Calculated properties

Calculations on EuKTe₃Zn (space group No. 63) with r²SCAN+rVV10 yield a mean Bader charge (K) of 0.81 e, a mean Bader charge (Eu) of 1.53 e, a mean Bader charge (Zn) of 0.51 e and a mean Bader charge (Te) of -0.95 e.

Calculations on EuPdSn (space group No. 62) with r2SCAN yield a mean Bader charge (Eu) of 1.30 e, a mean Bader charge (Pd) of -1.07 e and a mean Bader charge (Sn) of -0.23 e.

With r2SCAN, we obtain for AuIn₂Sc (space group No. 123) a mean Bader charge (Sc) of 1.48 e, a mean Bader charge (Au) of -1.23 e and a mean Bader charge (In) of -0.13 e.

Calculations on AgF₄Hg (space group No. 140) with r2SCAN yield a mean Bader charge (Ag) of 1.27 e, a mean Bader charge (Hg) of 1.40 e and a mean Bader charge (F) of -0.67 e.

With r2SCAN, we obtain for FeMn₃Zr₂ (space group No. 40) a mean Bader charge (Zr) of 1.20 e, a mean Bader charge (Mn) of -0.52 e and a mean Bader charge (Fe) of -0.86 e.

Calculations on Cd₄Se₆Si (space group No. 9) with r²SCAN+rVV10 yield a mean Bader charge (Cd) of 0.84 e, a mean Bader charge (Si) of 2.30 e and a mean Bader charge (Se) of -0.94 e.

With r2SCAN, we obtain for Au₂MgPd₈ (space group No. 12) a mean Bader charge (Mg) of 1.62 e, a mean Bader charge (Pd) of -0.17 e and a mean Bader charge (Au) of -0.14 e.

Calculations on C₂CuNa (space group No. 123) with r2SCAN yield a mean Bader charge (Na) of 0.87 e, a mean Bader charge (Cu) of 0.43 e and a mean Bader charge (C) of -0.65 e.